Crystal  Symmetry  System  Method  Remark  Result  measured
CuGaZrTe$_3$  P2$_1$/m  -  r2SCAN+rVV10  -  stiffness coefficient c$_{46}$ 0.8 GPa  -
TiCo6Ga  Fm-3m  -  DFT-PBEsol  -  magnetic moment per atom 0.8 Bohr magnetons per atom  -
Ag$_3$Br$_3$Cl$_2$  Cm  -  hybrid DFT (HSE06)  -  calculated band-gap energy 0.2 eV  -
chalcopyrite CuGaS$_2$  -  interstitial S (S$_\text{i}$), Δμ at the growth limit of lowest defect ΔH$_f$  r2SCAN with HSE06 band edges  -  formation energy (charge +2, Fermi level at VBM) 3.21 eV; formation energy (charge +1, Fermi level at VBM) 2.58 eV; formation energy (charge 0, Fermi level at VBM) 2.36 eV; formation energy (charge -1, Fermi level at VBM) 5.14 eV; formation energy (charge -2, Fermi level at VBM) 6.83 eV  -
β-RuP4  P-1  on the r2SCAN structure  QSGW with the vertex  -  calculated minimum direct band gap 1.93 eV  band gap = 0.64 eV (h, triclinic, powder, 400 to 550 K, thermal gap, twice the resistivity activation energy, resistivity vs temperature)
Nb$_6$NiRu  Pm$\bar{3}$  -  DFT (r2SCAN)  -  volume 17 Å³/atom  -
Hf$_2$ZrN$_4$  I$\bar{4}$2d  neutral N vacancy (V$_\text{N}$), N-rich conditions  DFT (r2SCAN)  -  formation energy E$_f$ 3.0 eV  -
MoN  Pnma  -  DFT (r2SCAN)  metallic, and in good metals electrons carry most of the heat  Pugh's ratio B/G 1.57; longitudinal sound velocity 8.44 km/s; speed of sound (transverse waves) 4.95 km/s; average sound velocity 5.49 km/s; θ$_{Debye}$ 757 K; minimum phonon thermal conductivity 2.2 W/(m·K)  -
Y6FeI10  P-1  -  r2SCAN+rVV10  -  number of electrons in occupied 4d states per Y atom 2.0; VBM-referenced center of mass of the occupied Y 4d partial DOS -2.68 eV; number of electrons in occupied 3d states per Fe atom 6.9; VBM-referenced center of mass of the occupied Fe 3d partial DOS -1.36 eV; number of electrons in occupied 5p states per I atom 5.3; VBM-referenced center of mass of the occupied I 5p partial DOS -3.95 eV  -
MgScInSiO$_6$  R3  lattice fixed to that of MgAlInSiO$_6$  hybrid DFT (HSE06)  -  calculated band-gap energy 5.6 eV  -
Cr3N2  R-3c  -  r2SCAN+rVV10  -  volume 10 Å³/atom  -
Ca$_2$Ni$_4$AlSn$_3$  P$\bar{4}$m2  -  DFT (r2SCAN)  -  lightness (L*) 79; CIELAB a* (+ red, − green) -1; b* value 10; colour coordinate C* (CIELAB) 10  -
HoAsS  Pnma  temperature: 300 K  DFT (r2SCAN)  metallic, and in good metals electrons carry most of the heat; the lattice part leaves out scattering by electrons, so may be too high  phonon thermal conductivity 8.9 W/(m·K); lattice thermal conductivity κ$_l$ in the absence of isotopic disorder 9.0 W/(m·K); lattice contribution to the thermal conductivity with 100 nm grains 6.5 W/(m·K); thermal diffusivity due to phonons 4.7 mm²/s; C$_V$ 1.90 MJ/(m³ K); heat-capacity-weighted anharmonic linewidth (% of frequency) 0.74  -
alpha-Mg$_3$Sb$_2$  -  (0001) surface plane, terminated by Mg over Sb  r2SCAN+rVV10  -  tensile surface stress τ averaged over in-plane directions 0.1 N/m  -
Li$_5$Fe$_4$CoAs$_5$  P4/n  -  DFT (r2SCAN)  -  largest atom-resolved magnetic moment 2.82 μ_B; magnetisation μ$_{0M}$ 0.00 T  -
V$_3$PtN  Pmmm  -  MACE-MPA-0 (machine-learned potential)  -  lowest q = 0 optical phonon frequency ν$_{opt}$ (minus sign if imaginary) 77.46 cm-1  -